Computed values

CaMg6Zn6 (P6/mmm); r²SCAN; ε″ (interband, 3 eV) 8.4; ε″ (interband, 5 eV) 2.0
B₅₅C₃₅N₁₀ glass (density 3.082 g/cm³); r2SCAN+rVV10 (remark: a learned potential made the glass); Young's modulus 567 GPa; average CN 4.63; mean bond distance 1.627 Å; energy of formation ΔE_f 0.220 eV per atom; hydrostatic stress (compression positive) 28 GPa
β-Li₃N; r²SCAN; bulk modulus K 71 GPa
RbCoBr₂F (P2₁/m); HSE06; largest magnitude of the magnetisation integrated over one Co-centred atomic sphere 2.50 μB